DFT results

Formula & Space group & Method & Result \\
\hline
Li$_{3}$MgNpO$_{6}$ & C2 & r2SCAN & crystal density 5.44 g/cm3; decomposition energy (negative if stable) 62 meV atom⁻¹; cohesive energy 5.09 eV/atom \\
InAl2As3 & I-4m2 & PBEsol & crystal density 4.440 g/cm3; mean nearest-neighbour distance 2.493 Å; lattice constant a 4.112 Å; c lattice constant 17.41 Å; mean distance between the indium site and the 4 closest atoms 2.605 Å \\